Simulation summary

1. ε-Cu15Si4: r²SCAN 1D u_rms(Cu) at 0 K 0.045 angstrom, 1D u_rms(Si) at 0 K 0.048 angstrom